Computed values

Q: What does r2SCAN give for Ag3BaPd2 (P6/mmm, No. 191)?
A: The real part ε1 of the complex permittivity for 633 nm light is -4.7 and the Im(ε) at 633 nm is 10.

Q: What does r²SCAN+rVV10 give for ordered Ga0.5Al1.5Te3 (P1, No. 1)?
A: The cell volume per atom is 31.8 A^3/atom.

Task: estimate the r²SCAN+rVV10 result for trigonal Pr2O2S (0001) with a fcc Cu (111) overlayer (remark: this method failed a lab check: work of separation).
Answer: work per unit area to separate the interface into two free surfaces 1.10 J/m²

Q: What does r2SCAN give for FeMnTiV (P4mm, No. 99)?
A: The interband ε2 averaged over 800–2500 nm is 34.

Q: What does r²SCAN+rVV10 shifted to the HSE06 gap give for Br6GeLi2Zn (P1, No. 1)?
A: The refractive index at 589 nm at 45° to the c axis is 2.04, the refractive index at 589 nm in a direction 34° from the b axis is 2.08 and the refractive index at 589 nm nearly parallel to a* is 2.10.

Q: What does r²SCAN+rVV10 give for 1T-S2Ta?
A: The Bader volume averaged over Ta sites is 12.1 Å3 and the Bader volume averaged over S sites is 23.1 Å3.

Task: estimate the r2SCAN result for O16Rh3RuSr8 (I-4, No. 82).
Answer: electron occupation of the 4d subshell per rhodium atom 7.0, normalized first moment of the occupied Rh 4d projected density of states about EF -3.25 eV, electron occupation of the 4d subshell per ruthenium atom 5.7, normalized first moment of the occupied Ru 4d projected density of states about EF -4.60 eV, electron occupation of the 2p subshell per oxygen atom 5.1 and normalized first moment of the occupied O 2p projected density of states about EF -3.12 eV

Q: What does r2SCAN give for YAu4GaAl2 (R-3m)?
A: The g(EF) is 0.29 per eV per atom.

Q: What does r²SCAN+rVV10 give for GeHfNi (F-43m, No. 216)?
A: The magnetic moment is 0.00 μB/atom.

Task: estimate the r2SCAN result for S5Sm2Th (Pnma, No. 62).
Answer: electron band mass 0.75 m_0

Q: What does r2SCAN give for Ge2S3SnY6 (C2/m, No. 12)?
A: The unscreened Drude plasma energy is 2.27 eV, the unscreened plasma energy (minimum over polarisation directions) is 2.00 eV, the lowest plasmon energy is 15.85 eV, the opaque-surface solar absorptance α_sol is 60 %, the T_vis of a 10 nm film is 40 % and the width of the hyperbolic region is 0.00 eV.

Task: estimate the MS1 result for SrNiSi2 (R-3m).
Answer: cell volume per atom 19.1 A^3/atom

Task: estimate the r2SCAN result for CaScSe2 (P4/nmm, No. 129).
Answer: interband ε2 at 3 eV 0.87 and interband ε2 at 5 eV 7.7

Task: estimate the PBEsol result for substitutional Sb on the S site (SbS) (next to 1 Li) in Li2S4ThTl2 (C2/m, No. 12) (1 out of 16).
Answer: substitution energy E_sub 3.08 eV

Q: What does PBEsol give for AlAs7In6 (I-4m2, No. 119)?
A: The cell volume per atom is 27.4 A^3/atom.

Task: estimate the GW (G₀W₀@r²SCAN) result for PbHg4Te5 (Imm2).
Answer: theoretical Eg (direct) 1.055 eV

Task: estimate the r2SCAN result for LaN4Sr2Ta (Pmn2_1, No. 31).
Answer: K 80.7 GPa

Task: estimate the r²SCAN + SOC result for Ca6N3Br2F (P-3m1).
Answer: r2SCAN gap with SOC 2.68 eV

Q: What does mBJ give for AgCdCuS4Sn (I-4, No. 82)?
A: The hole effective mass (harmonic mean over directions) is 0.577 m_0.

Task: estimate the r2SCAN result for CFSc3Se (P2_1/m, No. 11).
Answer: reflectivity for light of wavelength 450 nm 29 %, reflectivity for light of wavelength 550 nm 30 %, reflectivity for light of wavelength 633 nm 25 % and reflectivity for light of wavelength 650 nm 25 %

Task: estimate the PBEsol result for AlNbRhW (P4mm, No. 99).
Answer: cell volume per atom 15.3 A^3/atom

Task: estimate the r²SCAN+U result for spinel CdMn2O4 (T = 600 K).
Answer: median heat-carrier speed in the least thermally conductive direction 2.3 km s⁻¹ and median lifetime of the phonons responsible for heat conduction along the hardest heat-flow direction 8.1 ps

Q: What does r²SCAN+rVV10 give for CCl18Tl4Zr6 (C2/m, No. 12)?
A: The energy above the ground-state hull is 0.0 meV atom⁻¹, the cohesive energy per atom is 4.55 eV per atom, the calculated density is 4.48 g/cc and the formation energy per atom including spin-orbit coupling is -1.882 eV per atom.

Q: What does r²SCAN+U give for CdF6Li2Mn (R3, No. 146)?
A: The energy above the ground-state hull is 34 meV atom⁻¹ and the calculated density is 4.33 g/cc.

Q: What does r²SCAN + SOC give for O9Pb3Ti2Zr (Cm, No. 8)?
A: The r2SCAN gap with SOC is 2.45 eV.

Q: What does r²SCAN+U give for MnFe3In4O12 (P63/mmc) (remark: the magnetic order is undecided)?
A: The magnetic moment is 0.00 μB/atom.

Q: What does r²SCAN with HSE06 band edges give for a Ti5Si3 contact to AlP (001) (remark: this method failed a lab check: a barrier's change between two contacts on one III–V crystal; this method failed a lab check: a barrier's change between two nitrides or other such compounds on Si or Ge)?
A: The electron barrier height is 0.550 eV and the hole barrier height is 1.71 eV.

Q: What does r²SCAN+rVV10 give for PdSe3Si (C2/m, No. 12)?
A: The cell volume per atom is 23.9 A^3/atom.

Task: estimate the r2SCAN result for MgHfIn2 (P4/mmm).
Answer: ρλ product along the least favorable axis 17.3 ×10⁻¹⁶ Ω m²

Q: What does r²SCAN+rVV10 give for HgI6K2Mg (P1, No. 1)?
A: The theoretical SOC-corrected minimum direct gap is 2.36 eV.

Q: What does PET-OMat-S (machine-learned potential) give for DyGa2LaNi4 (P-6m2, No. 187)?
A: The elastic constant C44 is 24.50 GPa, the νH is 0.320, the polycrystalline longitudinal elastic wave velocity vl is 4.119 km s⁻¹, the transverse sound velocity vt of the polycrystalline aggregate is 2.121 km s⁻¹ and the θD^el is 273.2 K.

Q: What does r2SCAN give for TiW (Fd-3m, No. 227)?
A: The formation energy from the elements is -0.02 eV per atom.